{"formula": "Cu3Au-type Pt₃Pb", "xc": "HSE06 + SOC", "S (undoped, 300 K) [μV K⁻¹]": 29, "S (undoped, 600 K) [μV K⁻¹]": 26, "S (undoped, 900 K) [μV K⁻¹]": 15}
{"formula": "Bi4GeS7", "sg": "Cm", "xc": "r2SCAN + SOC", "remark": "The undoped crystal's own electrons and holes change the coefficient by 10 μV/K or more up to 10¹⁹ per cm³ at 600 K and up to 10²⁰ at 900 K, and the second set's often at heavier doping and lower temperature too. Those values, of which some even have their sign reversed, hang on the gap, and on giving electrons and holes the same relaxation time. r2SCAN usually makes a gap too narrow. HSE06 gives these bands a gap of 0.56 eV", "intrinsic Seebeck coefficient along the direction of highest electrical conductivity at 300 K [μV K⁻¹]": -373, "intrinsic Seebeck coefficient along the direction of highest electrical conductivity at 600 K [μV K⁻¹]": -217, "intrinsic Seebeck coefficient along the direction of highest electrical conductivity at 900 K [μV K⁻¹]": -172, "intrinsic thermopower along the second most conductive direction at 300 K [μV K⁻¹]": -300, "intrinsic thermopower along the second most conductive direction at 600 K [μV K⁻¹]": -166, "intrinsic thermopower along the second most conductive direction at 900 K [μV K⁻¹]": -126}
{"formula": "Sn₅SeS₄", "sg": "C2/m, #12", "xc": "r2SCAN + SOC", "remark": "The undoped crystal's own electrons and holes change the coefficient by 10 μV/K or more up to 10¹⁹ per cm³ at 300 K, up to 10²⁰ at 600 K and up to 10²⁰ at 900 K, and the second set's often at heavier doping and lower temperature too. Those values, of which some even have their sign reversed, hang on the gap, and on giving electrons and holes the same relaxation time. r2SCAN usually makes a gap too narrow. HSE06 gives these bands a gap of 0.13 eV", "S (undoped, 300 K) [μV K⁻¹]": -52, "S (undoped, 600 K) [μV K⁻¹]": -34, "S (undoped, 900 K) [μV K⁻¹]": -18}
{"formula": "LaTiGe3", "sg": "P63/mmc", "xc": "r2SCAN + SOC", "remark": "The undoped crystal's own electrons and holes change the coefficient by 10 μV/K or more up to 10²¹ per cm³ at 300 K, up to 10²¹ at 600 K and up to 10²¹ at 900 K, and the second set's often at heavier doping and lower temperature too. Those values, of which some even have their sign reversed, hang on the overlap, and on giving electrons and holes the same relaxation time. HSE06 gives these bands no gap", "Seebeck coefficient Sa of the undoped material at 300 K [μV K⁻¹]": -9, "Seebeck coefficient Sa of the undoped material at 600 K [μV K⁻¹]": -16, "Seebeck coefficient Sa of the undoped material at 900 K [μV K⁻¹]": -19, "Seebeck coefficient along c at zero doping and T = 300 K [μV K⁻¹]": 0, "Seebeck coefficient along c at zero doping and T = 600 K [μV K⁻¹]": -2, "Seebeck coefficient along c at zero doping and T = 900 K [μV K⁻¹]": -4}
{"formula": "ReTe₂", "sg": "P1̄, #2", "xc": "r2SCAN + SOC", "remark": "The undoped crystal's own electrons and holes change the coefficient by 10 μV/K or more up to 10¹⁹ per cm³ at 600 K and up to 10²⁰ at 900 K, and the second set's often at heavier doping and lower temperature too. Those values hang on the gap, and on giving electrons and holes the same relaxation time. r2SCAN usually makes a gap too narrow. HSE06 gives these bands a gap of 0.81 eV", "S (undoped, 300 K) [μV K⁻¹]": 196, "S (undoped, 600 K) [μV K⁻¹]": 138, "S (undoped, 900 K) [μV K⁻¹]": 123}
{"formula": "CaCuScTe₂Se", "sg": "Cmcm, #63", "xc": "HSE06 + SOC", "S (undoped, 600 K) [μV K⁻¹]": 59, "S (undoped, 900 K) [μV K⁻¹]": 38}
{"formula": "Li₃SmBi₂", "sg": "P3̄m1, #164", "xc": "r2SCAN + SOC", "remark": "The undoped crystal's own electrons and holes change the coefficient by 10 μV/K or more up to 10²⁰ per cm³ at 300 K, up to 10²⁰ at 600 K and up to 10²⁰ at 900 K, and the second set's often at heavier doping and lower temperature too. Those values, of which some even have their sign reversed, hang on the overlap, and on giving electrons and holes the same relaxation time. r2SCAN can close a real gap. In the DFT code and without spin-orbit coupling, HSE06 gives these bands no gap", "S (undoped, 300 K) [μV K⁻¹]": -14, "S (undoped, 600 K) [μV K⁻¹]": -22, "S (undoped, 900 K) [μV K⁻¹]": -23}
{"formula": "Ca₂Pd₂Ge", "sg": "Fdd2, #43", "xc": "r2SCAN + SOC", "remark": "The undoped crystal's own electrons and holes change the coefficient by 10 μV/K or more up to 10²⁰ per cm³ at 300 K, up to 10²¹ at 600 K and up to 10²¹ at 900 K, and the second set's often at heavier doping and lower temperature too. Those values, of which some even have their sign reversed, hang on the overlap, and on giving electrons and holes the same relaxation time. HSE06 gives these bands no gap", "Seebeck coefficient Sa of the undoped material at 300 K [μV K⁻¹]": 10, "Seebeck coefficient Sa of the undoped material at 600 K [μV K⁻¹]": 15, "Seebeck coefficient Sa of the undoped material at 900 K [μV K⁻¹]": 19, "intrinsic Seebeck coefficient along the b axis at 300 K [μV K⁻¹]": -14, "intrinsic Seebeck coefficient along the b axis at 600 K [μV K⁻¹]": -10, "intrinsic Seebeck coefficient along the b axis at 900 K [μV K⁻¹]": -2}
{"formula": "Cu₂MgSiTe₃S", "sg": "Cm, #8", "xc": "r2SCAN + SOC", "remark": "The undoped crystal's own electrons and holes change the coefficient by 10 μV/K or more up to 10¹⁸ per cm³ at 900 K, and the second set's often at heavier doping and lower temperature too. Those values hang on the gap, and on giving electrons and holes the same relaxation time. r2SCAN usually makes a gap too narrow. HSE06 gives these bands a gap of 1.62 eV", "S (undoped, 600 K) [μV K⁻¹]": -212, "S (undoped, 900 K) [μV K⁻¹]": -122}
{"formula": "ZnIr₂Se₄", "sg": "Fd3̄m, #227", "xc": "r2SCAN + SOC", "remark": "The undoped crystal's own electrons and holes change the coefficient by 10 μV/K or more up to 10¹⁸ per cm³ at 600 K and up to 10¹⁹ at 900 K, and the second set's often at heavier doping and lower temperature too. Those values, of which some even have their sign reversed, hang on the gap, and on giving electrons and holes the same relaxation time. r2SCAN usually makes a gap too narrow. HSE06 gives these bands a gap of 1.59 eV", "S (undoped, 600 K) [μV K⁻¹]": -513, "S (undoped, 900 K) [μV K⁻¹]": -360}
{"formula": "LiLa4CuO8", "sg": "Cmmm", "xc": "r2SCAN + SOC", "remark": "The undoped crystal's own electrons and holes change the coefficient by 10 μV/K or more up to 10¹⁹ per cm³ at 900 K, and the second set's often at heavier doping and lower temperature too. Those values hang on the gap, and on giving electrons and holes the same relaxation time. r2SCAN usually makes a gap too narrow. HSE06 gives these bands a gap of 2.64 eV", "Seebeck coefficient Sa of the undoped material at 600 K [μV K⁻¹]": -660, "Seebeck coefficient Sa of the undoped material at 900 K [μV K⁻¹]": -513, "intrinsic Seebeck coefficient along the b axis at 600 K [μV K⁻¹]": 1097, "intrinsic Seebeck coefficient along the b axis at 900 K [μV K⁻¹]": 774, "Seebeck coefficient along c at zero doping and T = 600 K [μV K⁻¹]": -788, "Seebeck coefficient along c at zero doping and T = 900 K [μV K⁻¹]": -610}
{"formula": "Sc₂S₃", "sg": "C2/m, #12", "xc": "HSE06 + SOC", "intrinsic Seebeck coefficient along the direction of highest electrical conductivity at 900 K [μV K⁻¹]": -396, "intrinsic thermopower along the second most conductive direction at 900 K [μV K⁻¹]": -336, "undoped Seebeck coefficient along the third-best conducting direction at 900 K [μV K⁻¹]": -161}
{"formula": "InAlO₂", "sg": "R3̄m, #166", "xc": "HSE06 + SOC", "Seebeck coefficient Sa of the undoped material at 300 K [μV K⁻¹]": 217, "Seebeck coefficient Sa of the undoped material at 600 K [μV K⁻¹]": 146, "Seebeck coefficient Sa of the undoped material at 900 K [μV K⁻¹]": 103, "Seebeck coefficient along c at zero doping and T = 300 K [μV K⁻¹]": -763, "Seebeck coefficient along c at zero doping and T = 600 K [μV K⁻¹]": -533, "Seebeck coefficient along c at zero doping and T = 900 K [μV K⁻¹]": -443}
{"formula": "Ge2TeSe", "sg": "Pm", "xc": "HSE06 + SOC", "undoped Seebeck coefficient along the third-best conducting direction at 300 K [μV K⁻¹]": 148, "undoped Seebeck coefficient along the third-best conducting direction at 600 K [μV K⁻¹]": -97, "undoped Seebeck coefficient along the third-best conducting direction at 900 K [μV K⁻¹]": -20}
{"formula": "CuScTiS₄", "sg": "Imma, #74", "xc": "r2SCAN + SOC", "remark": "The undoped crystal's own electrons and holes change the coefficient by 10 μV/K or more up to 10²⁰ per cm³ at 300 K, up to 10²⁰ at 600 K and up to 10²⁰ at 900 K, and the second set's often at heavier doping and lower temperature too. Those values hang on the overlap, and on giving electrons and holes the same relaxation time. r2SCAN can close a real gap. HSE06 gives these bands a gap of 0.34 eV", "S (undoped, 300 K) [μV K⁻¹]": 21, "S (undoped, 600 K) [μV K⁻¹]": 33, "S (undoped, 900 K) [μV K⁻¹]": 38}
{"formula": "RbAuBr₃", "sg": "C2/m, #12", "xc": "HSE06 + SOC", "S (undoped, 600 K) [μV K⁻¹]": -135, "S (undoped, 900 K) [μV K⁻¹]": -88}
{"formula": "InSiSe₃", "sg": "P3̄1m, #162", "xc": "r2SCAN + SOC", "Seebeck coefficient Sa of the undoped material at 900 K [μV K⁻¹]": -533, "Seebeck coefficient along c at zero doping and T = 900 K [μV K⁻¹]": -358}
{"formula": "herzenbergite (SnS)", "xc": "r2SCAN + SOC", "remark": "The undoped crystal's own electrons and holes change the coefficient by 10 μV/K or more up to 10¹⁸ per cm³ at 900 K, and the second set's often at heavier doping and lower temperature too. Those values hang on the gap, and on giving electrons and holes the same relaxation time. r2SCAN usually makes a gap too narrow. HSE06 gives these bands a gap of 1.17 eV", "Seebeck coefficient Sa of the undoped material at 600 K [μV K⁻¹]": -788, "Seebeck coefficient Sa of the undoped material at 900 K [μV K⁻¹]": -623, "intrinsic Seebeck coefficient along the b axis at 600 K [μV K⁻¹]": -148, "intrinsic Seebeck coefficient along the b axis at 900 K [μV K⁻¹]": -44, "Seebeck coefficient along c at zero doping and T = 600 K [μV K⁻¹]": -332, "Seebeck coefficient along c at zero doping and T = 900 K [μV K⁻¹]": -251}
{"formula": "SnSe₂", "sg": "R3̄m, #166", "xc": "HSE06 + SOC", "Seebeck coefficient Sa of the undoped material at 600 K [μV K⁻¹]": -381, "Seebeck coefficient Sa of the undoped material at 900 K [μV K⁻¹]": -282, "Seebeck coefficient along c at zero doping and T = 600 K [μV K⁻¹]": -211, "Seebeck coefficient along c at zero doping and T = 900 K [μV K⁻¹]": -140}
{"formula": "β-As₂Te₃", "xc": "HSE06 + SOC", "Seebeck coefficient Sa of the undoped material at 300 K [μV K⁻¹]": -234, "Seebeck coefficient Sa of the undoped material at 600 K [μV K⁻¹]": -140, "Seebeck coefficient Sa of the undoped material at 900 K [μV K⁻¹]": -110, "Seebeck coefficient along c at zero doping and T = 300 K [μV K⁻¹]": 120, "Seebeck coefficient along c at zero doping and T = 600 K [μV K⁻¹]": 85, "Seebeck coefficient along c at zero doping and T = 900 K [μV K⁻¹]": 34}
{"formula": "Cd2SnSiAs4", "sg": "I-4", "xc": "r2SCAN + SOC", "remark": "The undoped crystal's own electrons and holes change the coefficient by 10 μV/K or more up to 10¹⁸ per cm³ at 600 K and up to 10¹⁹ at 900 K, and the second set's often at heavier doping and lower temperature too. Those values hang on the gap, and on giving electrons and holes the same relaxation time. r2SCAN usually makes a gap too narrow. HSE06 gives these bands a gap of 0.89 eV", "Seebeck coefficient Sa of the undoped material at 300 K [μV K⁻¹]": -725, "Seebeck coefficient Sa of the undoped material at 600 K [μV K⁻¹]": -344, "Seebeck coefficient Sa of the undoped material at 900 K [μV K⁻¹]": -223, "Seebeck coefficient along c at zero doping and T = 300 K [μV K⁻¹]": -655, "Seebeck coefficient along c at zero doping and T = 600 K [μV K⁻¹]": -319, "Seebeck coefficient along c at zero doping and T = 900 K [μV K⁻¹]": -200}
{"formula": "AuInTe₂", "sg": "I4̄2m, #121", "xc": "r2SCAN + SOC", "Seebeck coefficient Sa of the undoped material at 900 K [μV K⁻¹]": -380, "Seebeck coefficient along c at zero doping and T = 900 K [μV K⁻¹]": -464}
{"formula": "MgTiNi₂Sb₂", "sg": "I4̄2d, #122", "xc": "HSE06 + SOC", "S (undoped, 300 K) [μV K⁻¹]": 92, "S (undoped, 600 K) [μV K⁻¹]": 52, "S (undoped, 900 K) [μV K⁻¹]": 63}
{"formula": "Pt₅PbSi", "sg": "P4/mmm, #123", "xc": "HSE06 + SOC", "Seebeck coefficient Sa of the undoped material at 300 K [μV K⁻¹]": 12, "Seebeck coefficient Sa of the undoped material at 600 K [μV K⁻¹]": 22, "Seebeck coefficient Sa of the undoped material at 900 K [μV K⁻¹]": 26, "Seebeck coefficient along c at zero doping and T = 300 K [μV K⁻¹]": -13, "Seebeck coefficient along c at zero doping and T = 600 K [μV K⁻¹]": -23, "Seebeck coefficient along c at zero doping and T = 900 K [μV K⁻¹]": -32}
{"formula": "Ba4Au2AsP", "sg": "P2/m", "xc": "r2SCAN + SOC", "remark": "The undoped crystal's own electrons and holes change the coefficient by 10 μV/K or more up to 10¹⁹ per cm³ at 600 K and up to 10²⁰ at 900 K, and the second set's often at heavier doping and lower temperature too. Those values, of which some even have their sign reversed, hang on the gap, and on giving electrons and holes the same relaxation time. r2SCAN usually makes a gap too narrow. HSE06 gives these bands a gap of 0.93 eV", "intrinsic Seebeck coefficient along the direction of highest electrical conductivity at 600 K [μV K⁻¹]": -585, "intrinsic Seebeck coefficient along the direction of highest electrical conductivity at 900 K [μV K⁻¹]": -414, "intrinsic thermopower along the second most conductive direction at 600 K [μV K⁻¹]": -528, "intrinsic thermopower along the second most conductive direction at 900 K [μV K⁻¹]": -392, "undoped Seebeck coefficient along the third-best conducting direction at 600 K [μV K⁻¹]": -556, "undoped Seebeck coefficient along the third-best conducting direction at 900 K [μV K⁻¹]": -379}
{"formula": "Zr₂Ni₂GaSb", "sg": "I4̄2d, #122", "xc": "r2SCAN + SOC", "remark": "The undoped crystal's own electrons and holes change the coefficient by 10 μV/K or more up to 10¹⁸ per cm³ at 600 K and up to 10²⁰ at 900 K, and the second set's often at heavier doping and lower temperature too. Those values, of which some even have their sign reversed, hang on the gap, and on giving electrons and holes the same relaxation time. HSE06 gives these bands a gap of 0.71 eV", "S (undoped, 600 K) [μV K⁻¹]": -304, "S (undoped, 900 K) [μV K⁻¹]": -265}
{"formula": "Ba₃Te₂S", "sg": "P3̄m1, #164", "xc": "r2SCAN + SOC", "S (undoped, 900 K) [μV K⁻¹]": -524}
{"formula": "LiAlB₁₄", "sg": "Imma, #74", "xc": "HSE06 + SOC", "Seebeck coefficient Sa of the undoped material at 900 K [μV K⁻¹]": -716, "intrinsic Seebeck coefficient along the b axis at 900 K [μV K⁻¹]": -358, "Seebeck coefficient along c at zero doping and T = 900 K [μV K⁻¹]": -162}
{"formula": "Ca₃Al₂Ge₂", "sg": "Immm, #71", "xc": "r2SCAN + SOC", "remark": "The undoped crystal's own electrons and holes change the coefficient by 10 μV/K or more up to 10²¹ per cm³ at 300 K, up to 10²¹ at 600 K and up to 10²¹ at 900 K, and the second set's often at heavier doping and lower temperature too. Those values, of which some even have their sign reversed, hang on the overlap, and on giving electrons and holes the same relaxation time. r2SCAN can close a real gap. HSE06 gives these bands no gap", "Seebeck coefficient along c at zero doping and T = 300 K [μV K⁻¹]": -4, "Seebeck coefficient along c at zero doping and T = 600 K [μV K⁻¹]": -12, "Seebeck coefficient along c at zero doping and T = 900 K [μV K⁻¹]": -26}
{"formula": "CsCu₃O₂", "sg": "P3̄m1, #164", "xc": "r2SCAN + SOC", "Seebeck coefficient Sa of the undoped material at 900 K [μV K⁻¹]": 6, "Seebeck coefficient along c at zero doping and T = 900 K [μV K⁻¹]": -1111}
{"formula": "Bi₂O₂(SO₃)", "sg": "P1, #1", "xc": "r2SCAN + SOC", "S (undoped, 900 K) [μV K⁻¹]": -45}
{"formula": "Ag2HgSnSe2S2", "sg": "Fmm2", "xc": "r2SCAN + SOC", "remark": "The undoped crystal's own electrons and holes change the coefficient by 10 μV/K or more up to 10¹⁹ per cm³ at 300 K, up to 10²⁰ at 600 K and up to 10²⁰ at 900 K, and the second set's often at heavier doping and lower temperature too. Those values, of which some even have their sign reversed, hang on the gap, and on giving electrons and holes the same relaxation time. r2SCAN usually makes a gap too narrow. HSE06 gives these bands a gap of 0.59 eV", "Seebeck coefficient Sa of the undoped material at 300 K [μV K⁻¹]": -20, "Seebeck coefficient Sa of the undoped material at 600 K [μV K⁻¹]": 2, "Seebeck coefficient Sa of the undoped material at 900 K [μV K⁻¹]": 12, "intrinsic Seebeck coefficient along the b axis at 300 K [μV K⁻¹]": -143, "intrinsic Seebeck coefficient along the b axis at 600 K [μV K⁻¹]": -119, "intrinsic Seebeck coefficient along the b axis at 900 K [μV K⁻¹]": -106}